DFT results

| formula | symmetry | theory | mean interband contribution to Im ε between 800 and 2500 nm | average C_abs/V of a small sphere in water (λ = 700–1350 nm) [μm² per μm³] | average C_abs/V of a small sphere in water (λ = 400–700 nm) [μm² per μm³] |
|---|---|---|---|---|---|
| MoTaTi | C2/m | r²SCAN | 57.7 | 4.2 | 11.4 |